{"formula": "Y2Mn2B7C", "sg": "Pmc21", "xc": "r2SCAN meta-GGA", "magnetic moment [μB/formula unit]": 0.00}
{"formula": "BaZnAsF", "sg": "P4/nmm", "xc": "r²SCAN+rVV10", "magnetic moment [μB/formula unit]": 0.00}
{"formula": "trigonal RbFeO₆Cl", "sg": "P312", "xc": "PBE0", "remark": "another spin order may be lower", "magnetic moment [μB/formula unit]": 2.00}
{"formula": "monoclinic HfZrV₂S₈", "sg": "C2/m", "xc": "r2SCAN meta-GGA", "remark": "another spin order may be lower", "magnetic moment [μB/formula unit]": 2.01}